Simulation summary

BaHfSi₃O₉ [No. 188], silicon vacancy defect by r2SCAN with HSE06 band edges -> unpaired electrons (charge +2) 0.00, unpaired electrons (charge +1) 1, unpaired electrons (charge -1) 1, unpaired electrons (charge -2) 0.00, unpaired electrons (charge -3) 1, unpaired electrons (charge -4) 0.00
C₁₆H₁₄CdN₆ [No. 14] by HSE06 -> theoretical least direct gap 2.90 eV, theoretical band gap with spin-orbit coupling 2.90 eV